| Crystal | Space group | Method | Result |
|---|---|---|---|
| AgCdGaTe3 (silver cadmium gallium telluride) | #8 | r2SCAN+rVV10 | unit cell volume (12 atoms) 380.9 Å³ |
| LiAgAl2Se4 | I-4 | r2SCAN | volume of the unit cell (Z = 2) 382.4 Å³ |
| Ba1 I1 O6 Tl1 | #149 | OFR2 | conventional cell volume 149.0 Å³; number of formula units Z 1 |
| Nb2Al5Ga | C222 | MACE-MPA-0 (machine-learned potential) | conventional cell volume 247.5 Å³; number of atoms in the cell 16; volume per atom 15.47 Å³ |